DFT results

cubic Ti₄Pt₄Sn₃Si in P4̄3m by PET-OMAD-S (machine-learned potential) => average linear CTE at room temperature 7.694 ppm/K, overall Grueneisen parameter (T = 300 K) 1.661, C_P(T = 300 K) 281.6 J/(mol K), S at 298.15 K 382.7 J/(mol K)
MgCN2 in R-3m by r²SCAN, harmonic => r2SCAN ratio of the top to the bottom of the first phonon gap (1 if gapless) 1.26, zero-point energy (r2SCAN) 111.1 meV/atom, r2SCAN vibrational entropy at 298 K 56.4 J/(mol K)
orthorhombic TaNb₃O₈(0 0 1) surface in Immm, 7.0 Å film by PBEsol+DMFT => coefficient of the T-linear term in the electronic heat capacity 29.71 mJ/(mol K²)
orthorhombic TiRhSi in Pnma by r2SCAN => energy above the ground-state hull 0.0 meV/atom, cohesive energy 5.96 eV per atom, DOS at E_F 0.84 per eV per atom, unenhanced Sommerfeld coefficient γ 5.91 mJ/(mol K²), ρ 6.91 g cm⁻³
Fe2Co3Ir2 in C2/m by r2SCAN => energy above the ground-state hull 127 meV/atom, cohesive energy 5.40 eV per atom, DOS at E_F 0.80 per eV per atom, unenhanced Sommerfeld coefficient γ 13.16 mJ/(mol K²), ρ 12.95 g cm⁻³, energy of formation including the spin-orbit interaction -0.008 eV per atom
1T-PdSe₂, +1.2% uniaxial strain along [0001] by PBEsol+DMFT => coefficient of the T-linear term in the electronic heat capacity 3.093 mJ/(mol K²)
LaYMg2 in P4/mmm by r2SCAN => energy above the ground-state hull 14 meV/atom, cohesive energy 2.97 eV per atom, DOS at E_F 0.87 per eV per atom, unenhanced Sommerfeld coefficient γ 8.24 mJ/(mol K²), ρ 3.90 g cm⁻³
AgNiO2, (001) film, about 7 Å thick (on the ordered crystal's own axes) by PBEsol+DMFT => coefficient of the T-linear term in the electronic heat capacity 22.508 mJ/(mol K²)
Ca2Au2Bi in P4/mbm by r²SCAN+rVV10 => energy above the ground-state hull 41 meV/atom, cohesive energy 3.72 eV per atom, DOS at E_F 0.31 per eV per atom, unenhanced Sommerfeld coefficient γ 3.70 mJ/(mol K²), ρ 9.24 g cm⁻³, energy of formation including the spin-orbit interaction -0.789 eV per atom
CuAl₂ with 3/8 substitution of Cu atoms by Co and 2/16 substitution of Al atoms by Sb by r2SCAN (remark: it fails the test of stability) => relative formation volume -4.40 %, formation energy -0.162 eV/atom, energy above the convex hull of competing phases 0.16 eV/atom
Pr2Co15Ga2 in R-3m by r2SCAN => energy above the ground-state hull 119 meV/atom, DOS at E_F 0.66 per eV per atom, unenhanced Sommerfeld coefficient γ 29.4 mJ/(mol K²), ρ 8.57 g cm⁻³, net non-4f magnetic moment 23.90 μB per formula unit
trigonal Nb₂W₇ in P3̄m1 by PBEsol+DMFT => coefficient of the T-linear term in the electronic heat capacity 7.821 mJ/(mol K²)
tetragonal WPd₂Pt in I4/mmm by PBEsol+DMFT => coefficient of the T-linear term in the electronic heat capacity 5.536 mJ/(mol K²)
YNiGe2 in Cmcm, +1% biaxial strain in the (010) plane by PBEsol+DMFT => coefficient of the T-linear term in the electronic heat capacity 4.292 mJ/(mol K²)
monoclinic La₄SnTe₂Se in P2/m by r²SCAN+rVV10 => energy above the ground-state hull 18 meV/atom, cohesive energy 5.27 eV per atom, DOS at E_F 0.45 per eV per atom, unenhanced Sommerfeld coefficient γ 8.48 mJ/(mol K²), ρ 6.36 g cm⁻³, energy of formation including the spin-orbit interaction -1.754 eV per atom
orthorhombic GeSi₉ in Imm2 by r2SCAN => minimum optical phonon frequency ω_min at the Γ point (imaginary modes negative) 109.5 cm^-1, average linear CTE at room temperature 2.758 ppm/K, overall Grueneisen parameter (T = 300 K) 0.481, C_P(T = 300 K) 200.8 J/(mol K), S at 298.15 K 200.3 J/(mol K)
MoNi2Ir in I-4m2 by r2SCAN => energy above the ground-state hull 15 meV/atom, cohesive energy 5.67 eV per atom, DOS at E_F 0.78 per eV per atom, unenhanced Sommerfeld coefficient γ 7.36 mJ/(mol K²), ρ 13.33 g cm⁻³, energy of formation including the spin-orbit interaction -0.163 eV per atom
orthorhombic TiCoNiIr in Pmmm by r2SCAN => energy above the ground-state hull 27 meV/atom, cohesive energy 5.81 eV per atom, DOS at E_F 0.48 per eV per atom, unenhanced Sommerfeld coefficient γ 4.56 mJ/(mol K²), ρ 11.78 g cm⁻³, energy of formation including the spin-orbit interaction -0.510 eV per atom
HfI3 in P63/mcm by r²SCAN+rVV10 => energy above the ground-state hull 0.0 meV/atom, cohesive energy 3.76 eV per atom, DOS at E_F 0.33 per eV per atom, unenhanced Sommerfeld coefficient γ 3.16 mJ/(mol K²), ρ 6.26 g cm⁻³, energy of formation including the spin-orbit interaction -0.983 eV per atom
monoclinic Sn₂TiTe₅Se in Cm by PBEsol+DMFT => coefficient of the T-linear term in the electronic heat capacity 16.569 mJ/(mol K²)
TaCoAl5 in P4/mmm by r2SCAN => energy above the ground-state hull 97 meV/atom, cohesive energy 4.68 eV per atom, DOS at E_F 0.43 per eV per atom, unenhanced Sommerfeld coefficient γ 7.14 mJ/(mol K²), ρ 5.87 g cm⁻³, energy of formation including the spin-orbit interaction -0.298 eV per atom
tetragonal NiZn₃ in I4/mmm by PBEsol+DMFT => coefficient of the T-linear term in the electronic heat capacity 2.760 mJ/(mol K²)
monoclinic CaAgScS₃ in P2₁/m by r2SCAN => heat capacity at constant volume (50 K) 37.8 J/(mol K), heat capacity at constant volume (100 K) 86.4 J/(mol K), heat capacity at constant volume (200 K) 127.2 J/(mol K), heat capacity at constant volume (298 K) 138.6 J/(mol K), heat capacity at constant volume (600 K) 147.0 J/(mol K), heat capacity at constant volume (1000 K) 148.8 J/(mol K)
hexagonal Nb₂Co₁₂P₇ in P6̄ by r2SCAN => energy above the ground-state hull 0.0 meV/atom, cohesive energy 5.04 eV per atom, DOS at E_F 0.37 per eV per atom, unenhanced Sommerfeld coefficient γ 18.5 mJ/(mol K²), ρ 7.85 g cm⁻³
pyrochlore Gd₂Ru₂O₇ by r2SCAN => V(300 K) 12.30 Å³/atom, density at room temperature 7.71 g cm⁻³, B_static 206 GPa, bulk modulus B at 0 K 201 GPa, bulk modulus B at room temperature 198 GPa, constant-pressure heat capacity at room temperature 220 J/(mol K)
tetragonal Fe₃Pt₄Cu in P4/mmm by r2SCAN => energy above the ground-state hull 22 meV/atom, cohesive energy 5.39 eV per atom, DOS at E_F 0.59 per eV per atom, unenhanced Sommerfeld coefficient γ 11.04 mJ/(mol K²), ρ 15.22 g cm⁻³, energy of formation including the spin-orbit interaction -0.297 eV per atom
tetragonal Ba₂Pt₄CuIn₃ in P4̄m2 by r2SCAN => energy above the ground-state hull 69 meV/atom, cohesive energy 4.45 eV per atom, DOS at E_F 0.48 per eV per atom, unenhanced Sommerfeld coefficient γ 11.2 mJ/(mol K²), ρ 10.36 g cm⁻³, energy of formation including the spin-orbit interaction -0.625 eV per atom
orthorhombic Al₄PtNi in Cmmm by PBEsol+DMFT => coefficient of the T-linear term in the electronic heat capacity 5.880 mJ/(mol K²)
Ce2Cr2Si2C in C2/m by r2SCAN => energy above the ground-state hull 0.0 meV/atom, cohesive energy 5.05 eV per atom, DOS at E_F 0.76 per eV per atom, unenhanced Sommerfeld coefficient γ 12.53 mJ/(mol K²), ρ 5.97 g cm⁻³
Nb2Cr4Al3C3 in C2/c by r2SCAN => energy above the ground-state hull 17 meV/atom, cohesive energy 5.35 eV per atom, DOS at E_F 0.30 per eV per atom, unenhanced Sommerfeld coefficient γ 8.4 mJ/(mol K²), ρ 5.88 g cm⁻³
tetragonal BaCa₂MgPd in P4/mmm by r2SCAN => energy above the ground-state hull 63 meV/atom, cohesive energy 2.71 eV per atom, DOS at E_F 0.53 per eV per atom, unenhanced Sommerfeld coefficient γ 6.25 mJ/(mol K²), ρ 3.35 g cm⁻³
tetragonal Hf₃NbCo₂ in P4/mmm by PBEsol+DMFT => coefficient of the T-linear term in the electronic heat capacity 11.502 mJ/(mol K²)